First-principles data

## film of CsCl-type PrCd (111) on rhombohedral MoS$_2$ (0001)
r²SCAN+rVV10 results
shortest distance across: 2.91 Å
interface dipole: -2.17 eV

## film of D88 Ti$_5$Si$_3$ (10$\bar{1}$0) on pyrochlore Ca$_2$Nb$_2$O$_7$ (110)
r²SCAN+rVV10 results
shortest distance across: 1.99 Å
interface dipole: 0.17 eV

## film of α-Ta (100) on rock-salt TbN (100)
r²SCAN+rVV10 results
shortest distance across: 2.06 Å
interface dipole: 1.20 eV

## film of sulvanite-type Cu$_3$VSe$_4$ (100) on PbFCl-type LaSF (001)
r²SCAN+rVV10 results
shortest distance across: 2.33 Å

## film of δ-Ni$_2$Si (001) on tetragonal NbAs (001)
r²SCAN+rVV10 results
shortest distance across: 2.26 Å

## film of C15 MgCu$_2$ (110) on rhombohedral NaHF$_2$ (01$\bar{1}$2)
r²SCAN+rVV10 results
shortest distance across: 2.12 Å
interface dipole: 1.84 eV

## Fm-3m TiN(100) on Pm-3m CsHgF3(100)
r²SCAN+rVV10 results
shortest distance across: 1.77 Å
interface dipole: -2.72 eV

## R-3c Zr3O(10-11) on Pnma GeSe(001)
r²SCAN+rVV10 results
shortest distance across: 2.48 Å
interface dipole: -1.11 eV